Calculated properties

Within GGA-PBE, SiGe3 (space group P3m1) is found to have a cell volume of 91.81 Å³ and a number of formula units Z of 1.
Within r²SCAN, Ni18Ge7Si2 (space group R3m) is found to have a unit cell volume (hexagonal axes, 81 atoms) of 940.4 Å³.